Computed values

When RuTaO4 (space group I41md) is calculated with r2SCAN meta-GGA, the bulk elastic modulus is 253 GPa.

We ran r2SCAN meta-GGA on YScAu2Ga2 (space group P-3m1) and found that its bulk elastic modulus is 105 GPa.

We ran r2SCAN+U on CoAlO3 (space group R-3) and found that its bulk elastic modulus is 263 GPa.

We ran r2SCAN meta-GGA on Mn2Ga2Sn (space group C2/m) and found that its bulk elastic modulus is 63 GPa.

When Sc2PBi (space group P63/mmc) is calculated with HSE06 hybrid DFT, the bulk elastic modulus is 82 GPa.

Measurements on KMgF3 (Pm-3m) find a bulk modulus of 75.1 GPa (adiabatic). When perovskite potassium magnesium fluoride is calculated with revTPSS, the bulk elastic modulus is 69 GPa.

When BaAg3Al (space group Cmcm) is calculated with r2SCAN meta-GGA, the bulk elastic modulus is 52 GPa.

When ScMg5 (space group Cmmm) is calculated with r2SCAN meta-GGA, the bulk elastic modulus is 43 GPa.